Calculated properties

DFT (r2SCAN) gives Li3Y2AcS6 [C2/m] a distance to the next valence band of 0.17 eV.
DFT (r2SCAN) gives 3R-AgAlO2 a distance to the next valence band of 1.35 eV.
DFT (r2SCAN) predicts that BaSn(AsO4)2 [C2/m] has a distance to the next valence band of 0.01 eV.
DFT (r2SCAN) gives Na2PbHf3O8 [#160] a distance to the next valence band of 0.94 eV.
DFT (r2SCAN) gives Cu2ZrSe2S [C2/m] a distance to the next valence band of 0.11 eV.
DFT (r2SCAN) gives KVOF4 [P21/c] a distance to the next valence band of 0.00 eV.
r2SCAN+rVV10 gives Cs4I3Cl [Cmmm] a distance to the next valence band of 0.01 eV.
r2SCAN+rVV10 predicts that In4Br7 [#15] has a distance to the next valence band of 0.00 eV.
DFT (r2SCAN) gives Ta2O5 [#5] a distance to the next valence band of 0.86 eV.
DFT (r2SCAN) predicts that Na2GeOS2 [Cmc21] has a distance to the next valence band of 0.25 eV.
r2SCAN+rVV10 predicts that KHBr [#12] has a distance to the next valence band of 0.09 eV.
r2SCAN+rVV10 predicts that C14H10N4S2 [#14] has a distance to the next valence band of 0.00 eV.